CuGaNi2 (space group Fm-3m)
functional: r²SCAN
E_above_hull: 19 meV atom⁻¹
cohesive energy: 4.25 eV per atom
density of states at the Fermi energy: 0.60 per eV per atom
unenhanced Sommerfeld coefficient γ: 5.64 mJ/(mol K²)
mass density: 9.19 g/cm^3